{"compound": "ZnCdGe₂O₆", "space_group": "P2₁/c", "method": "r2SCAN", "unit cell volume [Å³]": 484.4, "number of atoms in the cell": 40}
{"compound": "GaTlSSe", "space_group": "P6̄m2", "method": "PET-OMAD-S+D3(BJ) (machine-learned potential)", "unit cell volume (Z = 2) [Å³]": 194.9}
{"compound": "Ga₂CO", "space_group": "P3m1", "method": "SevenNet-l3i5 (machine-learned potential)", "unit cell volume [Å³]": 51.28, "number of formula units Z": 1}
{"compound": "PdCs₂IClBr₂", "space_group": "Pm", "method": "HSE06", "unit cell volume (7 atoms) [Å³]": 309.7, "volume per atom [Å³]": 44.24}
{"compound": "Ni₂PtFe₉", "space_group": "P4/mmm", "method": "PET-OMat-S (machine-learned potential)", "unit cell volume (12 atoms) [Å³]": 144.9}
{"compound": "spinel-type potassium tetracyanomercurate", "method": "SCAN", "unit cell volume [Å³]": 2067, "number of formula units Z": 8, "volume per atom [Å³]": 23.49}
{"compound": "Fe₅SiB₂", "space_group": "I4/mcm", "method": "r2SCAN", "unit cell volume [Å³]": 315.8, "number of formula units Z": 4}
{"compound": "CdNa₂SiSe₄", "space_group": "I4̄", "method": "HSE06+D3", "unit cell volume (16 atoms) [Å³]": 413.3}
{"compound": "Co₃Ta", "space_group": "I4/mmm", "method": "PET-OMat-S (machine-learned potential)", "unit cell volume [Å³]": 193.6, "number of atoms in the cell": 16}
{"compound": "Ru₂Sc₃Lu₃", "space_group": "C2", "method": "r2SCAN", "unit cell volume (32 atoms) [Å³]": 713.0}
{"compound": "HgSe2", "space_group": "Pa-3", "method": "PBEsol", "remark": "doubtful", "unit cell volume (Z = 4) [Å³]": 301.4}
{"compound": "Hg₂Cd₂MgSe₅", "space_group": "Imm2", "method": "LDA", "unit cell volume [Å³]": 549.0, "number of formula units Z": 2}
{"compound": "Cu₂Ce₂O₂TeS", "space_group": "Imma", "method": "MACE-MPA-0 (machine-learned potential)", "unit cell volume (Z = 4) [Å³]": 575.2, "volume per atom [Å³]": 17.97}
{"compound": "BaLaNi2Ge4", "space_group": "Amm2", "method": "r2SCAN", "unit cell volume [Å³]": 327.4, "number of formula units Z": 2, "volume per atom [Å³]": 20.46}
{"compound": "NiNb₃O₈", "space_group": "Cm", "method": "MACE-MPA-0 (machine-learned potential)", "unit cell volume (24 atoms) [Å³]": 331.6}
{"compound": "Cd₆HgTe₇", "space_group": "R3", "method": "r2SCAN+rVV10", "unit cell volume (hexagonal axes, Z = 3) [Å³]": 1454, "volume per atom [Å³]": 34.62}